Computed values

r²SCAN gives Ta2Nb (P-3m1) a ΔEf of -0.01 eV per atom.

r²SCAN predicts that C15 PuIr₂ has a computed band gap of 0.00 eV.